Calculated properties

formula & symmetry & functional & remark & result \\
\hline
orthorhombic Mn2GeAs3 & Imm2, No. 44 & r2SCAN meta-GGA & - & magnetic moment per formula unit 0.00 μB \\
tetragonal NbV2Au2 & I4/mmm, No. 139 & r2SCAN meta-GGA & - & magnetic moment 0.00 μB per formula unit \\
tetragonal Mn10C2N3 & I41md, No. 109 & r²SCAN+rVV10 & - & total spin moment per formula unit 3.68 μB \\
tetragonal NiPd2 & I4/mcm, No. 140 & DFT (PBE) & - & magnetic moment 1.33 μB/formula unit \\
CuIr2Te4 & Fd-3m & r2SCAN meta-GGA & - & net moment 0.00 μB/formula unit \\
rhombohedral GdCuO2 & R-3m, No. 166 & DD-r²SCANH & other calculations of this phase find no net moment & net moment per formula unit 7.0 μB \\
full-Heusler LuCo2Sn & - & r2SCAN meta-GGA & - & total magnetic moment 0.00 μB per formula unit \\
rhombohedral Mn2ZrSnO6 & R3, No. 146 & LDA+U & not the ground state & total magnetic moment 10.0 μB per formula unit \\
hexagonal Au3Hg & P63/mmc, No. 194 & r2SCAN meta-GGA & - & magnetic moment 0.00 μB/formula unit \\
orthorhombic GdSeCl & Pmmn, No. 59 & r²SCAN+rVV10 & - & total spin moment 0.00 μB/formula unit \\
orthorhombic MnPt5 & Cmmm, No. 65 & r2SCAN meta-GGA & - & total magnetic moment 5.02 μB per formula unit \\
2H-BaMnO3 & P63/mmc & LDA+U & not the ground state & net magnetic moment 3.0 μB per formula unit \\
trigonal AgPa3N4S2 & P-3m1, No. 164 & HSE06 hybrid DFT & - & net magnetic moment 0.00 μB per formula unit \\
hexagonal Zr2MoTc3 & P63/mmc, No. 194 & DFT (PBE) & - & total spin moment per formula unit 0.00 μB \\
monoclinic Mg4HfSn(CN2)2N4 & P2/m, No. 10 & DFT (PBEsol) & - & total spin moment 0.00 μB per formula unit \\
trigonal CaZr2CN2 & P-3m1, No. 164 & r2SCAN meta-GGA & - & total magnetic moment per formula unit 0.00 μB \\